DFT results

DFT (r2SCAN) gives Be2Cu [Fd-3m] a DOS at EF of 0.14 per eV per atom.

DFT (r2SCAN) gives Ca2FeNPd [P4/mmm] a DOS at EF of 0.12 per eV per atom.

DFT (r2SCAN) predicts that Al2NiY6 [P-62m] has a DOS at EF of 0.72 per eV per atom.

DFT (r2SCAN) predicts that Ag3Ge4InSr2 [P-4m2] has a DOS at EF of 0.27 per eV per atom.

DFT (r2SCAN) predicts that AgCu2STe [P21/m] has a DOS at EF of 0.49 per eV per atom.

DFT (r2SCAN) predicts that FeLaPdSb2 [P21/m] has a DOS at EF of 0.39 per eV per atom.

DFT (r2SCAN) predicts that CaMgY [P4/nmm] has a DOS at EF of 0.88 per eV per atom.

DFT (r2SCAN) gives Au4Ba2Ge3Mg [P-4m2] a DOS at EF of 0.37 per eV per atom.

DFT (r2SCAN) predicts that AuMg6Pt [R-3m] has a DOS at EF of 0.27 per eV per atom.

r2SCAN+U predicts that FeIrO5 [P-1] has a DOS at EF of 0.34 per eV per atom.

DFT (r2SCAN) predicts that AlNi6V3 [P21/m] has a DOS at EF of 0.77 per eV per atom.

DFT (r2SCAN) gives PPtS [P213] a DOS at EF of 0.31 per eV per atom.

DFT (r2SCAN) gives Ca2Ni3CuSn4 [P-4m2] a DOS at EF of 0.48 per eV per atom.

DFT (r2SCAN) gives Nb3ReTa4 [P4/mmm] a DOS at EF of 0.98 per eV per atom.

DFT (r2SCAN) gives CoGeZn [P4/nmm] a DOS at EF of 0.43 per eV per atom.

DFT (r2SCAN) predicts that Y2ZnB2 [Cmmm] has a DOS at EF of 0.57 per eV per atom.

DFT (r2SCAN) predicts that Ga2SrZn [Pnma] has a DOS at EF of 0.37 per eV per atom.

DFT (r2SCAN) predicts that Nb2SbO6 [C2/c] has a DOS at EF of 0.13 per eV per atom.

DFT (r2SCAN) gives As2GeSc4Se [P2/m] a DOS at EF of 0.15 per eV per atom.

DFT (r2SCAN) predicts that LaMnAlGe2 [I-4m2] has a DOS at EF of 0.17 per eV per atom.

DFT (r2SCAN) gives BPd6Si2 [P-62m] a DOS at EF of 0.33 per eV per atom.

DFT (r2SCAN) predicts that Sr2PdGa7 [P-4m2] has a DOS at EF of 0.31 per eV per atom.

DFT (r2SCAN) gives ZnTi3N2 [P63/mmc] a DOS at EF of 0.38 per eV per atom.

DFT (r2SCAN) predicts that Mo2Si6Ti [C222] has a DOS at EF of 0.33 per eV per atom.

DFT (r2SCAN) gives ScPd2Si2 [Cmc21] a DOS at EF of 0.46 per eV per atom.

DFT (r2SCAN) gives Au4La2Rh3 [Fmmm] a DOS at EF of 0.58 per eV per atom.

DFT (r2SCAN) gives P4ScZr3 [P2/c] a DOS at EF of 0.39 per eV per atom.

DFT (r2SCAN) predicts that Cu4PtZn5 [P4/mmm] has a DOS at EF of 0.24 per eV per atom.

DFT (r2SCAN) predicts that C14 Laves phase BaMg2 has a DOS at EF of 0.82 per eV per atom.

DFT (r2SCAN) predicts that CaSrZn2 [Pmc21] has a DOS at EF of 0.71 per eV per atom.

DFT (r2SCAN) predicts that In3La2Sc [P4/mmm] has a DOS at EF of 0.60 per eV per atom.

DFT (r2SCAN) predicts that CrFeCoAl [F-43m] has a DOS at EF of 0.15 per eV per atom.